Calculated properties

When CdI2-type SiS2 is calculated with r²SCAN+rVV10, the lattice vibrational free energy at 50 K is 56 meV per atom, the lattice vibrational free energy at 100 K is 55 meV per atom, the lattice vibrational free energy at 200 K is 47 meV per atom, the lattice vibrational free energy at 298 K is 30 meV per atom, the lattice vibrational free energy at 600 K is -59 meV per atom and the lattice vibrational free energy at 1000 K is -234 meV per atom. We ran r²SCAN on Ga2P3O9F3 in P63/m and found that its lattice vibrational free energy at 50 K is 92 meV per atom, its lattice vibrational free energy at 100 K is 90 meV per atom, its lattice vibrational free energy at 200 K is 82 meV per atom, its lattice vibrational free energy at 298 K is 67 meV per atom, its lattice vibrational free energy at 600 K is -9 meV per atom and its lattice vibrational free energy at 1000 K is -160 meV per atom. When Mg6Se5S in C2/m is calculated with r²SCAN, the lattice vibrational free energy at 50 K is 32 meV per atom, the lattice vibrational free energy at 100 K is 29 meV per atom, the lattice vibrational free energy at 200 K is 12 meV per atom, the lattice vibrational free energy at 298 K is -16 meV per atom, the lattice vibrational free energy at 600 K is -144 meV per atom and the lattice vibrational free energy at 1000 K is -373 meV per atom. When MgPtSc2O6 in R-3 is calculated with r²SCAN, the lattice vibrational free energy at 50 K is 72 meV per atom, the lattice vibrational free energy at 100 K is 71 meV per atom, the lattice vibrational free energy at 200 K is 64 meV per atom, the lattice vibrational free energy at 298 K is 51 meV per atom, the lattice vibrational free energy at 600 K is -25 meV per atom and the lattice vibrational free energy at 1000 K is -181 meV per atom. We ran r²SCAN on O3-NaScO2 and found that its lattice vibrational free energy at 50 K is 62 meV per atom, its lattice vibrational free energy at 100 K is 61 meV per atom, its lattice vibrational free energy at 200 K is 54 meV per atom, its lattice vibrational free energy at 298 K is 39 meV per atom, its lattice vibrational free energy at 600 K is -44 meV per atom and its lattice vibrational free energy at 1000 K is -210 meV per atom. When SrZrSi2O7 in C2 is calculated with r²SCAN, the lattice vibrational free energy at 50 K is 84 meV per atom, the lattice vibrational free energy at 100 K is 82 meV per atom, the lattice vibrational free energy at 200 K is 75 meV per atom, the lattice vibrational free energy at 298 K is 61 meV per atom, the lattice vibrational free energy at 600 K is -15 meV per atom and the lattice vibrational free energy at 1000 K is -169 meV per atom. We ran r²SCAN+U on CrO in Cccm and found that its lattice vibrational free energy at 50 K is 66 meV per atom, its lattice vibrational free energy at 100 K is 64 meV per atom, its lattice vibrational free energy at 200 K is 56 meV per atom, its lattice vibrational free energy at 298 K is 40 meV per atom, its lattice vibrational free energy at 600 K is -45 meV per atom and its lattice vibrational free energy at 1000 K is -214 meV per atom. When Sc2SeS2 in Immm is calculated with r²SCAN, the lattice vibrational free energy at 50 K is 38 meV per atom, the lattice vibrational free energy at 100 K is 35 meV per atom, the lattice vibrational free energy at 200 K is 20 meV per atom, the lattice vibrational free energy at 298 K is -6 meV per atom, the lattice vibrational free energy at 600 K is -126 meV per atom and the lattice vibrational free energy at 1000 K is -343 meV per atom.